DFT-r2SCAN gives GaAl3 (I4/mmm) an energy above the hull (EAH) of 54 meV/atom, an energy of cohesion of 3.35 eV per atom, a density of states at the Fermi energy of 0.37 per eV per atom, a Sommerfeld parameter γ from the bare DOS at E_F of 3.44 mJ/(mol K²) and a mass density of 3.87 g/cm³.
PBEsol+DMFT gives ZrCo2Ni4 (I4/mmm) a Sommerfeld coefficient of 54.740 mJ/(mol K²).